Computed values

Li2Ni2B (Pbam) was studied in r2SCAN, where its net magnetic moment equals 0.00 μB/formula unit.
rock-salt nickel(II) oxide was studied in r2SCAN+U+rVV10, where its magnetic moment per formula unit equals 0.00 μB.